First-principles data

formula	symmetry	functional	result
Sm4MgRh	F-43m	r²SCAN	unit cell volume (Z = 16) 2713 Å³
LiTi3Se6	P-3m1	r2SCAN+rVV10	cell volume V 205.6 Å³; number of atoms in the cell 10; volume per atom 20.56 Å³